First-principles data

Compound; Symmetry; Method; Remark; Result
Li4Fe3RuO8; R-3m, No. 166; r²SCAN+U; -; total magnetic moment per formula unit 16.0 μB
Cr4C3; C2/m, No. 12; DFT-r2SCAN; -; total spin moment 0.00 μB per formula unit
ThCoH4; P21/m, No. 11; DFT-r2SCAN; -; total spin moment 0.00 μB/formula unit
Ru7Al2; P-3m1, No. 164; DFT-r2SCAN; another spin order may be lower; magnetic moment 2.67 μB per formula unit
CaGa2As2; R-3m; r²SCAN+rVV10; -; net magnetic moment 0.00 μB/formula unit
Li2BeH4; Fd-3m; DFT-PBE; -; total spin moment 0.00 μB/formula unit
Rh2FeGa; I4/mmm, No. 139; DFT-r2SCAN; -; net magnetic moment 4.51 μB/formula unit
AlV3O9; C2/c, No. 15; r²SCAN+rVV10; -; net magnetic moment 0.00 μB per formula unit
Li2IrO4; P2/c; DFT-r2SCAN; -; total spin moment 0.00 μB/formula unit
NaCaP; F-43m; r²SCAN+rVV10; -; net magnetic moment 0.00 μB/formula unit
WOI2; Pmmn, No. 59; r²SCAN+rVV10; -; magnetic moment 0.00 μB/formula unit
SrTa4O11; Cmmm, No. 65; DFT-r2SCAN; -; net moment m per formula unit 0.00 Bohr magnetons
LuNb3O6; P-62m, No. 189; DFT-r2SCAN; -; magnetic moment per formula unit 0.00 μB
RbBaAlF6; F-43m, No. 216; DFT-r2SCAN; -; net moment per formula unit 0.00 μB
NbCo2Si2; I4/mmm, No. 139; DFT-r2SCAN; -; net moment m per formula unit 0.00 Bohr magnetons
Lu2Ge2O7; P41212; DFT-r2SCAN; -; magnetic moment per formula unit 0.00 μB